We ran GGA-PBEsol on Sr2PdAl (space group R3m) and found that its volume of the unit cell (hexagonal axes, Z = 3) is 397.5 Å³. We ran SCAN on lead difluoride (space group Fm-3m, No. 225) and found that its unit cell volume is 206.0 Å³, its number of formula units Z is 4 and its volume per atom is 17.17 Å³. We ran GGA-PBEsol on MgZr₂CF₄ (space group P-3m1, No. 164) and found that its unit cell volume (Z = 1) is 109.2 Å³. When rock-salt LaAs (space group Fm-3m) is calculated with revPBE+D3(BJ), the cell volume is 227.2 Å³ and the number of atoms in the cell is 8. We ran GGA-PBEsol on TiTaZn₂ (space group P4/mmm, No. 123) and found that its unit cell volume (Z = 1) is 60.59 Å³. We ran optPBE-vdW on CuAg₂Sn₄ (space group C2/m, No. 12) and found that its cell volume (Z = 2) is 325.0 Å³. We ran revPBE on K4HgAs2 (space group R-3m) and found that its unit cell volume (hexagonal axes, 21 atoms) is 826.2 Å³. When NaPuO₃ (space group Pnma, No. 62) is calculated with r²SCAN, the volume of the conventional unit cell (Z = 4) is 274.2 Å³. When zirconium mononitride (space group P6₃/mmc, No. 194) is calculated with GGA-PBEsol, the volume of the unit cell (4 atoms) is 49.05 Å³ and the volume per atom is 12.26 Å³. When FeB (space group Cmcm) is calculated with GGA-PBE, the volume of the conventional unit cell (Z = 4) is 64.15 Å³. We ran AM05 on BaPdSe₂ (space group Cmcm, No. 63) and found that its unit cell volume is 449.2 Å³, its number of formula units Z is 4 and its volume per atom is 28.07 Å³. When BaLaIn₄ (space group P6/mmm, No. 191) is calculated with MACE-MPA-0 (machine-learned potential), the unit cell volume (Z = 1) is 191.6 Å³ and the volume per atom is 31.94 Å³. When FeNiZnPb (space group P4mm, No. 99) is calculated with PET-OMat-S (machine-learned potential), the unit cell volume is 64.14 Å³, the number of atoms in the cell is 4 and the volume per atom is 16.03 Å³. When sodium metaborate (space group I-42d, No. 122) is calculated with r²SCAN, the cell volume V is 134.9 Å³ and the number of formula units Z is 4. We ran r²SCAN on Ba₂DySbO₆ (space group Fm-3m, No. 225) and found that its cell volume V (40 atoms) is 600.0 Å³ and its volume per atom is 15.00 Å³. We ran r2SCAN+rVV10 on GdHBrF (space group R-3m, No. 166) and found that its cell volume (hexagonal axes, 24 atoms) is 405.1 Å³. We ran r²SCAN on Sc2TiGeC2 (space group P63/mmc) and found that its cell volume V (Z = 2) is 170.6 Å³ and its volume per atom is 14.22 Å³. When Cr₃Ru₂CdGe (space group P4/nmm, No. 129) is calculated with r²SCAN, the conventional cell volume is 207.8 Å³ and the number of formula units Z is 2. We ran DFT-LDA on galena (lead sulphide) (space group Fm-3m, No. 225) and found that its unit cell volume (8 atoms) is 199.2 Å³. When Cs₂TaNbO₆ (space group Fm-3m, No. 225) is calculated with MACE-MPA-0 (machine-learned potential), the unit cell volume is 577.6 Å³ and the number of formula units Z is 4. When Mg3Ga4Al (space group Pmma) is calculated with r²SCAN, the cell volume V is 289.0 Å³ and the number of atoms in the cell is 16. When Al₃S₂ (space group R-3m, No. 166) is calculated with BEEF-vdW, the cell volume V (hexagonal axes, Z = 3) is 261.1 Å³. When GeIrSe (space group P21/c) is calculated with r²SCAN, the unit cell volume (12 atoms) is 217.6 Å³. We ran r2SCAN+D3(BJ)-ATM on Ca₂Pd₂Sn (space group Immm, No. 71) and found that its conventional cell volume is 225.2 Å³ and its number of formula units Z is 2.